First-principles data

CCrGaV (P6̄m2) by r²SCAN => E above hull 25 meV atom⁻¹, energy of cohesion 4.99 eV per atom, DOS at the Fermi level 0.47 per eV per atom, Sommerfeld constant without mass enhancement 4.48 mJ/(mol K²), calculated density 6.60 g/cm^3
Ga₂SbY₅ (I4/mcm) by r²SCAN => E above hull 11 meV atom⁻¹, energy of cohesion 4.38 eV per atom, DOS at the Fermi level 0.74 per eV per atom, Sommerfeld constant without mass enhancement 13.92 mJ/(mol K²), calculated density 5.53 g/cm^3, formation energy per atom including spin-orbit coupling -0.773 eV per atom
Nb2Sn (I4/mmm) by r²SCAN => E above hull 16 meV atom⁻¹, energy of cohesion 5.57 eV per atom, DOS at the Fermi level 0.42 per eV per atom, Sommerfeld constant without mass enhancement 2.97 mJ/(mol K²), calculated density 8.81 g/cm^3, formation energy per atom including spin-orbit coupling -0.194 eV per atom
PtO(PO4) (C2/c) by r²SCAN => E above hull 108 meV atom⁻¹, energy of cohesion 4.62 eV per atom, DOS at the Fermi level 0.22 per eV per atom, Sommerfeld constant without mass enhancement 3.64 mJ/(mol K²), calculated density 6.34 g/cm^3, formation energy per atom including spin-orbit coupling -1.316 eV per atom
Fe₄P₄Ti₃ (Immm) by r²SCAN => E above hull 80 meV atom⁻¹, energy of cohesion 5.03 eV per atom, DOS at the Fermi level 0.57 per eV per atom, Sommerfeld constant without mass enhancement 14.7 mJ/(mol K²), calculated density 6.09 g/cm^3
AuHf₄N₂S (P6̄m2) by r²SCAN => E above hull 106 meV atom⁻¹, energy of cohesion 6.61 eV per atom, DOS at the Fermi level 0.31 per eV per atom, Sommerfeld constant without mass enhancement 5.84 mJ/(mol K²), calculated density 13.38 g/cm^3, formation energy per atom including spin-orbit coupling -1.439 eV per atom
Ge₂HfSb₂Ti (P4mm) by r²SCAN => E above hull 17 meV atom⁻¹, energy of cohesion 4.46 eV per atom, DOS at the Fermi level 0.36 per eV per atom, Sommerfeld constant without mass enhancement 5.10 mJ/(mol K²), calculated density 8.61 g/cm^3, formation energy per atom including spin-orbit coupling -0.477 eV per atom
Au₅Ba₄Sr (P4/mmm) by r²SCAN => E above hull 35 meV atom⁻¹, energy of cohesion 3.47 eV per atom, DOS at the Fermi level 0.78 per eV per atom, Sommerfeld constant without mass enhancement 18.3 mJ/(mol K²), calculated density 8.73 g/cm^3, formation energy per atom including spin-orbit coupling -0.749 eV per atom